{"compound": "N5Sc2TaZr", "space_group": "P-1, no. 2", "method": "r2SCAN", "unit cell volume [Å³]": 455.8, "number of atoms in the cell": 36}
{"compound": "Br6CaCs2Zn", "space_group": "Fm-3m, no. 225", "method": "PBE", "unit cell volume (Z = 4) [Å³]": 1378}
{"compound": "S4Sn3Te4V", "space_group": "C2, no. 5", "method": "MACE-MPA-0 (machine-learned potential)", "volume of the conventional unit cell [Å³]": 683.8, "number of atoms in the cell": 24}
{"compound": "ordered Cd0.5Zn0.5O", "space_group": "Cmmm, no. 65", "method": "LDA", "cell volume V [Å³]": 224.4, "number of atoms in the cell": 16}
{"compound": "Al3CuY2", "space_group": "P3m1, no. 156", "method": "HSE06", "volume of the unit cell (Z = 1) [Å³]": 124.4}
{"compound": "O6SnSrZr2", "space_group": "R3, no. 146", "method": "PBEsol", "cell volume (hexagonal axes, Z = 3) [Å³]": 461.4}
{"compound": "Y5Ru4In", "space_group": "P4/mmm", "method": "r2SCAN", "unit cell volume (Z = 1) [Å³]": 209.9}
{"compound": "AlIn11MnSb24Sn6Zn5", "space_group": "P1, no. 1", "method": "r2SCAN+rVV10", "cell volume V [Å³]": 1572, "number of atoms in the cell": 48}
{"compound": "β-gallium sesquioxide", "method": "PBEsol", "conventional cell volume (20 atoms) [Å³]": 211.6}
{"compound": "AgAu2CoIn", "space_group": "P3m1, no. 156", "method": "PET-OMat-S (machine-learned potential)", "unit cell volume (Z = 1) [Å³]": 95.30}
{"compound": "Nb4Fe5Ge", "space_group": "P4/mmm", "method": "r2SCAN", "unit cell volume (Z = 1) [Å³]": 144.4}
{"compound": "C3NbTa2V", "space_group": "Cm, no. 8", "method": "r2SCAN", "volume of the unit cell [Å³]": 167.2, "number of formula units Z": 2}
{"compound": "B2 IrSc", "method": "PBE", "conventional cell volume [Å³]": 33.66, "number of formula units Z": 1}
{"compound": "GaGeNaSe4", "space_group": "I-4, no. 82", "method": "r2SCAN", "cell volume V [Å³]": 382.6, "number of atoms in the cell": 14}
{"compound": "wolfram", "method": "MACE-MPA-0 (machine-learned potential)", "unit cell volume (2 atoms) [Å³]": 32.00}
{"compound": "As6BGaIn4", "space_group": "Pm, no. 6", "method": "LDA", "cell volume [Å³]": 284.6, "number of atoms in the cell": 12, "volume per atom [Å³]": 23.72}